orthorhombic BaMg5Ge2 [Immm, #71]
functional: r2SCAN meta-GGA
states at the Fermi level: 0.23 per eV per atom

orthorhombic LaCuZn2Si [Imm2, #44]
functional: mBEEF
density of states within about 0.2 eV of the Fermi level: 0.360 states/eV per atom

triclinic AgZn3GaS5 [P1, #1]
functional: HSE06 hybrid DFT
calculated band gap: 2.86 eV

tetragonal CaRu2P2 [I4/mmm, #139]
functional: HSE06 hybrid DFT
calculated band gap: 0.00 eV

monoclinic HfSnS4 [P2/m, #10]
functional: HSE06 hybrid DFT
calculated band gap: 0.84 eV

cubic Zr6In2N [Fm-3m, #225]
functional: r2SCAN meta-GGA
net moment: 0.11 μB/atom

orthorhombic Ag2Au [Immm, #71]
functional: r2SCAN meta-GGA
interband ε2 (3 eV): 3.9
interband ε2 (5 eV): 4.3

orthorhombic La4NiAu3 [Pmm2, #25]
functional: r2SCAN meta-GGA
states at the Fermi level per eV per atom of its element (La 5d): 1.06
states at the Fermi level per eV per atom of its element (La 4f): 0.11
states at the Fermi level per eV per atom of its element (Ni 3d): 0.28
states at the Fermi level per eV per atom of its element (Au 5d): 0.054

orthorhombic YSc [Pnma, #62]
functional: r2SCAN meta-GGA
states at the Fermi level: 0.87 per eV per atom

Fm-3m PtSn2(110) on Fm-3m CoSi2(110)
functional: r2SCAN+rVV10
work of separation: 2.01 J/m²
shortest distance across: 2.60 Å
contact potential: -0.45 eV

trigonal Nb2CSe2 [P-3m1, #164]
functional: r2SCAN+rVV10
elastic constant (C11): 257 GPa
elastic constant (C12): 50.8 GPa
elastic constant (C13): 20.2 GPa
elastic constant (C33): 71.5 GPa
elastic constant (C44): 22.4 GPa

orthorhombic BaCu2S2 (210), terminated by Cu over Cu and Ba, from the bulk band edges
functional: HSE06 hybrid DFT
surface electron affinity: 2.19 eV

2H-moly disulfide [P63/mmc, #194], complex formed by a missing molybdenum atom and a missing molybdenum atom (V_Mo–V_Mo)
functional: HSE06 hybrid DFT
remark: v_Mo–v_Mo can rearrange into a lower defect
binding energy (positive if they attract) (Fermi level at the valence band's top): 2.73 eV
binding energy (positive if they attract) (Fermi level at mid-gap): 2.27 eV
binding energy (positive if they attract) (between neutral defects): 2.73 eV

delafossite CuGaO2 [R-3m]
functional: PET-OMAD-S (machine-learned potential)
mean lattice thermal conductivity at 300 K: 17.57 W/(m K)
lattice thermal conductivity across the c axis at 300 K: 13.14 W/(m K)
lattice thermal conductivity along the c axis at 300 K: 26.42 W/(m K)
mean lattice thermal conductivity at 300 K with a single isotope of each element: 17.82 W/(m K)

rhombohedral calcium hexafluoroplatinate(IV) (CaPtF6) [R-3, #148]
functional: r2SCAN meta-GGA
mean Bader charge (Ca): 1.72 e
mean Bader charge (Pt): 2.07 e
mean Bader charge (F): -0.63 e

monoclinic copper germanium sulphide, interstitial fluorine atom (F_i)
functional: a hydrogen-like model (on r2SCAN's band mass)
remark: a hydrogen-like estimate
defect's acceptor level, above the valence-band top: 0.06 eV
defect's deepest level, from the nearer band edge: 0.06 eV